According to r2SCAN, KIr2As2 (I4/mmm) has an orbital-resolved DOS at E_F for Ir 5d (eV⁻¹ per Ir atom) of 0.25, an orbital-resolved DOS at E_F for As 4s (eV⁻¹ per As atom) of 0.006 and an orbital-resolved DOS at E_F for As 4p (eV⁻¹ per As atom) of 0.27. At the r2SCAN level, F8 Mg1 Sr1 Zn2 (No. 65) (remark: doubtful) shows a directionally averaged hole effective mass (harmonic mean) of 4.814 m_0. At the r2SCAN level, Ag2 In1 Sn1 Sr1 (No. 44) shows a magnitude of e²qQ/h at the In site of 70.3 MHz, a frequency of the uppermost In NQR line of 11.7 MHz, a tin electric field gradient (V_zz) of 5.84 ×10²¹ V/m² and an asymmetry parameter of the electric field gradient at Sn of 0.20. At the DD-RSH-CAM level, beryllium arsenide (Be3As2) (No. 194) shows a calculated lowest direct bandgap of 2.766 eV. At the PET-MAD-S 1.6 (machine-learned potential) level, gallium monophosphide (GaP) (No. 205) shows a formation energy per atom of -0.33 eV/atom. When GaP (F-43m) is measured, the formation enthalpy is -24 kcal/mol (298 K). At the r2SCAN+rVV10 level, Hf1 Hg1 Se2 (No. 160) shows a formation energy per atom of -1.11 eV/atom. According to r2SCAN, Al1 Mg4 Rh2 Si1 (No. 187) has a D(E_F) of 0.34 per eV per atom. At the HSE06 level, Ag2 S2 Se1 Sn1 (No. 36) shows an atomic volume of 25.9 Å³/atom.